Computed values

Compound  Symmetry  Functional  Interband part of Im ε(ω) at a photon energy of 0.5 eV  Interband part of Im ε(ω) at a photon energy of 0.75 eV  Interband part of Im ε(ω) at a photon energy of 1 eV  Interband part of Im ε(ω) at a photon energy of 1.25 eV  Interband part of Im ε(ω) at a photon energy of 1.5 eV  Interband part of Im ε(ω) at a photon energy of 2 eV
Ag₂MgLa₃  P4/mmm, No. 123  r2SCAN meta-GGA  61  35  25  25  23  13